First-principles data

According to MACE-MPA-0 (machine-learned potential), TiCoCu₂ [No. 99] has a C44 of 67.71 GPa and a VRH Poisson's ratio of 0.385.